First-principles data

Compound; Symmetry; Case; Functional; Remark; Result
monoclinic CaK2Cl6; C2/m; -; r²SCAN+rVV10; -; "number of electrons in occupied 3p states per K atom 6.0; centre of gravity of the occupied K 3p states with respect to the top of the valence band -11.21 eV; number of electrons in occupied 3p states per Cl atom 5.5; centre of gravity of the occupied Cl 3p states with respect to the top of the valence band -1.24 eV"
hexagonal In3Rh2Hf3; P-62m; -; r²SCAN; -; "superconducting critical temperature Tc at μ* = 0.10 0.10 K; superconducting critical temperature Tc at μ* = 0.16 0.00 K"
cubic Ru15Ti16Sb; Fm-3m; isolated Sb impurity; r²SCAN; with the Sb on Ti; "enthalpy of solution of the dopant -0.55 eV; enthalpy of solution of the dopant at saturation 0.03 eV; dopant relaxation volume 4.0 Å^3; binding energy E_bind between a dopant atom and a vacancy 0.29 eV"
rhombohedral YCsTe3O8; R-3; structure relaxed at the r²SCAN level; PBE0; -; calculated smallest direct band-gap energy Eg,dir 5.46 eV
trigonal AlB2N3; P3m1; under biaxial strain of -1% in the (11-20) plane; GLLB-SC; -; calculated energy gap 5.30 eV
tetragonal Al12Zn3Pd; P4/mmm; -; r²SCAN; -; "energy width ΔE of the hyperbolic window 0.00 eV; average interband ε₂ between 800 and 2500 nm 70"
tetragonal PtPd4MgSb; P4/mmm; -; r²SCAN; -; "partial DOS of Pd 4d states at EF per eV and Pd atom 0.20; partial DOS of Pt 5d states at EF per eV and Pt atom 0.21; partial DOS of Sb 5s states at EF per eV and Sb atom 0.045; partial DOS of Sb 5p states at EF per eV and Sb atom 0.32"
tetragonal Rh9Ni2Fe; P4/mmm; -; r²SCAN; -; "number of electrons in occupied 3d states per Fe atom 6.4; band center ε_3d − EF of occupied Fe states -3.46 eV; number of electrons in occupied 3d states per Ni atom 8.7; band center ε_3d − EF of occupied Ni states -2.18 eV; number of electrons in occupied 4d states per Rh atom 8.2; band center ε_4d − EF of occupied Rh states -2.94 eV"